Task: estimate the mBEEF result for CrW2Se4Te2 (P3m1) (remark: not the ground state; doubtful: the cells may be in different spin or electronic states, so their differences needn't come from the stated change).
Answer: theoretical gap between filled and empty levels 0.712 eV

Task: estimate the DD-RSH-CAM result for Bi_Mo (site 2 of 3) in Mo3WS7Te (Pm) (1 in every 12 substituted) (remark: doubtful).
Answer: theoretical gap between filled and empty levels 0.000 eV, net spin moment of the cell 0.500 μB and largest spin moment on one atom 0.117 μB

Q: What does evGW@r2SCAN give for a neutral Ti vacancy in YTiNO2 (I212121) (40-atom cell)?
A: The theoretical gap between filled and empty levels is 1.929 eV.

Task: estimate the GAM result for Au5Rb7O2 (Immm) (remark: doubtful: a label or description may not fit the structure that was computed).
Answer: theoretical gap between filled and empty levels 0.000 eV